rhombohedral Ba2NdO6Sb (R-3), substitutional N impurity at the O site
functional: r2SCAN with HSE06 band edges
remark: further charges may be stable; 4f levels left out
transition level below conduction band (+3/+2): 5.30 eV